First-principles data

Within r²SCAN+rVV10, BaPrAgSe2S (space group Cmcm, #63) is found to have a ΔEf of -1.86 eV atom⁻¹.
ordered Ge0.3125Si0.6875 (space group P1, #1) was studied in DFT (r2SCAN), where its ΔEf equals 0.01 eV atom⁻¹.
Cu(O2)F2 (space group C2/m, #12) was studied in r²SCAN+rVV10, where its ΔEf equals -1.09 eV atom⁻¹.
gallium tin sulfide (Ga4SnS7) (space group Pmn21, #31) was studied in DFT (r2SCAN), where its ΔEf equals -0.77 eV atom⁻¹.
V3Ru4Zn intermetallic (space group R-3m, #166) was studied in hybrid DFT (HSE06), where its ΔEf equals -0.48 eV atom⁻¹.
Within optB86b-vdW, Pt2PdZn4 intermetallic (space group I4/mmm, #139) is found to have a ΔEf of -0.45 eV atom⁻¹.
barium platinum silicide (BaPt2Si) (space group Pmmn, #59) was studied in optPBE-vdW, where its ΔEf equals -0.82 eV atom⁻¹.
Experimentally, CuAl (η2, C2/m) has a formation enthalpy of -39.9 kJ/mol. Within SOGGA, CuAl intermetallic (space group P6/mmm, #191) is found to have a ΔEf of -0.12 eV atom⁻¹.
SrLaAg2Sb2 (space group P-3m1) was studied in optPBE-vdW, where its ΔEf equals -0.76 eV atom⁻¹.
C8H9NOS (space group P-1, #2) was studied in r²SCAN+rVV10, where its ΔEf equals -0.12 eV atom⁻¹.
RaPb2O2Te (space group P21/m, #11) was studied in r²SCAN+rVV10, where its ΔEf equals -1.57 eV atom⁻¹.
Within DFT (r2SCAN), PdInTeO6 (space group P42nm, #102) is found to have a ΔEf of -1.07 eV atom⁻¹.
Pt3AgCu4In4 intermetallic (space group P3m1, #156) was studied in DFT (PBEsol), where its ΔEf equals -0.13 eV atom⁻¹.
tantalum tungsten carbide (TaW4C5) (space group R3m, #160) was studied in DFT (r2SCAN), where its ΔEf equals -0.19 eV atom⁻¹.
nickel indium germanide (NiInGe) (space group F-43m, #216) was studied in DFT (r2SCAN), where its ΔEf equals -0.13 eV atom⁻¹.
GdZnIn intermetallic (space group P63/mmc, #194) was studied in DFT (r2SCAN), where its ΔEf equals -0.53 eV atom⁻¹.